Simulation summary

Crystal, Symmetry, System, Functional, Remark, Result
AgAuP₃, C2/m, at 300 K, DFT (r2SCAN), -, phonon thermal conductivity in the a direction inside one 100 nm grain 2.9 W/m-K; intragrain lattice thermal conductivity along b for a grain size of 100 nm 1.5 W/m-K; κ_L along c in a single 100 nm grain 2.5 W/m-K
YbCo₂Ge₂, I4/mmm, -, DFT (r2SCAN), -, μ_Yb 0.06 μB
Ti₆MoCu, Pmmm, -, DFT (PBEsol), doubtful: it relaxed to a cell whose proportions differ from the given one's by over 8%, DOS near E_F (about ±0.4 eV) 1.310 states/eV per atom; ΔE vs. I4/mmm order -0.705 meV/atom
Ba₃Cr₂WO₉(101̄2), P6₃/mmc, "Ba (out of BaO₂) termination above a half layer of Ba, 2 O (out of BaO₂), Cr, 2 O, O, Ba, Cr₂W₂O₈, Ba, O, 2 O, Cr and BaO₂, from the bulk band edges", hybrid DFT (HSE06), -, surface electron affinity 1.02 eV
Nb₃Si₁.₅Ga₀.₅, P4/mbm, statistically disordered mixed crystal, DFT (r2SCAN), -, "mixing energy -17.5 meV/atom; Ω (regular solution model) -0.234 eV per shared site; density ρ 7.35 g/cm³; deviation from Vegard's law, (V − V_Vegard)/V_Vegard -0.1 %"
Ni2Zr3Ge4, C2/m, "(010) surface, 6.0 Å film", hybrid DFT (HSE06), -, calculated bandgap 0.00 eV
CuIn₂₆As₂₆I, R3m, -, HSEsol, -, atomic volume 27.7 Å3/atom
LaMgAgGe₂, I4̄m2, -, DFT (r2SCAN), -, formation energy -0.57 eV/atom
YSc2MgPt2, P-3m1, -, DFT (r2SCAN), -, V_zz(Y) -3.45 ×10²¹ V/m²; EFG asymmetry (Y) 0.00; V_zz(Sc) 1.81 ×10²¹ V/m²; EFG asymmetry (Sc) 0.00; magnitude of the Sc quadrupole coupling constant 9.62 MHz; highest ν_NQR(Sc) 2.06 MHz
Rb₂CuF₄, Cmce, -, r²SCAN+U, -, depth of the other spin channel's band edge below the valence band maximum 0.04 eV; CBM offset between the two spin channels 2.15 eV
SrEuCu₂As₂, P3̄m1, -, DFT (PBEsol), -, atomic volume 20.8 Å3/atom
C₂₂H₁₂MnO₈, P1̄, -, r²SCAN+rVV10, -, CBM effective mass 2.70 m₀
ordered MgSn₀.₅Si₀.₅P₂, I4̄, point defect v_P, r²SCAN with HSE06 band edges, -, zero-phonon line for hole capture in charge state 0 1.21 eV; reorganisation energy λ for hole capture by a centre of charge 0 0.33 eV; average phonon energy for hole capture in charge state 0 28 meV; Huang–Rhys factor (lower bound) for hole capture in the 0 charge state 12.1; classical barrier for nonradiative hole capture in charge state 0 0.58 eV; peak emission energy E_em for hole capture at charge 0 (if radiative) 0.88 eV
Pd₂MnGa, Fm3̄m, -, r²SCAN-L, -, DOS near E_F (about ±0.2 eV) 0.469 states/eV per atom; average v_F 6.862 10⁵ m/s; spin polarisation near the Fermi level -18.93 %; maximum local spin moment 3.975 μB
Mg₂ZnSe₂S, Cmc2₁, -, DFT (r2SCAN), -, density-of-states mass of conduction electrons 0.22 m₀; N_c at 300 K 2.5e+18 cm^-3; spacing of the two lowest CBs 0.96 eV; hole effective mass 1.1 m₀; effective hole mass for density of states calculations 1.5 m₀; effective density of states for holes at T = 300 K 4.4e+19 cm^-3
HgP₂(010), Pna2₁, "P termination above Hg, from the bulk band edges", DFT (r2SCAN), -, surface electron affinity 3.71 eV
AgCoCl3, C2/c, -, r²SCAN+U+rVV10, -, calculated bandgap 2.35 eV
Sr₂MnTiO₆, P4/mmm, -, r²SCAN+U, -, V_zz(Sr) 0.044 ×10²¹ V/m²; EFG asymmetry (Sr) 0.00; magnitude of the Sr quadrupole coupling constant 0.325 MHz; highest ν_NQR(Sr) 0.054 MHz; V_zz(Mn) -4.70 ×10²¹ V/m²; EFG asymmetry (Mn) 0.00
Li₃Ca₂PaS₆, C2/m, -, DFT (r2SCAN), -, C44 15.6 GPa; C55 18.7 GPa; C66 29.2 GPa; C15 3.3 GPa; C25 -8.3 GPa; C35 -3.2 GPa
lithium tetraiodozincate (Li₂ZnI₄), Pnma, -, r²SCAN+rVV10 and r²SCAN, -, Fröhlich polaron constant α of conduction electrons 2.35; stabilisation energy of the electron polaron 73 meV; effective mass of the electron polaron 1.0 m₀; hole polaron coupling constant (Froehlich alpha) 4.12; polaron binding energy for holes 131 meV; hole polaron effective mass 8.6 m₀
Cu₂CoTe₃, C2/m, -, DFT (r2SCAN), -, V_zz(Co) 1.01 ×10²¹ V/m²; EFG asymmetry (Co) 0.12; magnitude of the Co quadrupole coupling constant 10.3 MHz; highest ν_NQR(Co) 2.20 MHz
Lu3InN4, P2/c, -, DFT (r2SCAN), -, density ρ 10.88 g/cm³; energy relative to competing phases 59 meV/atom; cohesive energy per atom 5.80 eV/atom
InMoO4, C2/c, at 300 K, r²SCAN+U, -, "lattice contribution to the thermal conductivity parallel to a 6.5 W/m-K; κ_L,b 2.9 W/m-K; κ_L along c 6.6 W/m-K"
Zr2Ag on InAs(001), -, -, DFT (r2SCAN), -, specific interfacial energy -0.81 J m-2